{"formula": "La3Y3Li3Mg2Al", "sg": "Imm2", "xc": "DFT (PBEsol)", "unit-cell volume (Z = 2) [Å³]": 645.0}
{"formula": "CaZnHf2O6", "sg": "R-3", "xc": "DFT (r2SCAN)", "unit-cell volume (hexagonal axes, Z = 6) [Å³]": 750.0, "volume per atom [Å³]": 12.50}